{"compound": "1T-VS₂", "system": "double counting: fixed, kelvin: 600", "method": "PBEsol+DMFT at 600 K with a fixed double counting", "magnetic ions' share of the states at the poorer edge of the gap by DMFT, taken as 0 if there is no gap or a wide band sets it [%]": 0.0, "electronic heat capacity coefficient by DMFT [mJ/(mol K²)]": 11.4}
{"compound": "Ca2RuO4", "space_group": "Cmce", "method": "PBEsol+DMFT at 600 K", "magnetic ions' share of the states at the poorer edge of the gap by DMFT, taken as 0 if there is no gap or a wide band sets it [%]": 0.0, "electronic heat capacity coefficient by DMFT [mJ/(mol K²)]": 46.9}
{"compound": "CoO₂", "space_group": "Pnma, no. 62", "system": "double counting: following, kelvin: 600", "method": "PBEsol+DMFT at 600 K", "magnetic ions' share of the states at the poorer edge of the gap by DMFT, taken as 0 if there is no gap or a wide band sets it [%]": 0.0, "electronic heat capacity coefficient by DMFT [mJ/(mol K²)]": 10.5}
{"compound": "Ni₂V₅S₁₀", "space_group": "C2/m, no. 12", "system": "double counting: fixed, kelvin: 600", "method": "PBEsol+DMFT at 600 K with a fixed double counting", "magnetic ions' share of the states at the poorer edge of the gap by DMFT, taken as 0 if there is no gap or a wide band sets it [%]": 0.0, "electronic heat capacity coefficient by DMFT [mJ/(mol K²)]": 107}
{"compound": "TiVSe₄", "space_group": "P2/m, no. 10", "system": "double counting: fixed, kelvin: 600", "method": "PBEsol+DMFT at 600 K with a fixed double counting", "magnetic ions' share of the states at the poorer edge of the gap by DMFT, taken as 0 if there is no gap or a wide band sets it [%]": 0.0, "electronic heat capacity coefficient by DMFT [mJ/(mol K²)]": 19.2}
{"compound": "NaCo2S2", "space_group": "P-3m1", "system": "double counting: fixed, kelvin: 600", "method": "PBEsol+DMFT at 600 K with a fixed double counting", "magnetic ions' share of the states at the poorer edge of the gap by DMFT, taken as 0 if there is no gap or a wide band sets it [%]": 0.0, "electronic heat capacity coefficient by DMFT [mJ/(mol K²)]": 29.0}
{"compound": "VSeI", "space_group": "P2₁/m, no. 11", "system": "double counting: following, kelvin: 600", "method": "PBEsol+DMFT at 600 K", "magnetic ions' share of the states at the poorer edge of the gap by DMFT, taken as 0 if there is no gap or a wide band sets it [%]": 0.0, "electronic heat capacity coefficient by DMFT [mJ/(mol K²)]": 49.2}
{"compound": "NaTi₆H₂Cl₁₄", "space_group": "P3̄m1, no. 164", "system": "double counting: following, kelvin: 600", "method": "PBEsol+DMFT at 600 K", "magnetic ions' share of the states at the poorer edge of the gap by DMFT, taken as 0 if there is no gap or a wide band sets it [%]": 0.0, "electronic heat capacity coefficient by DMFT [mJ/(mol K²)]": 168}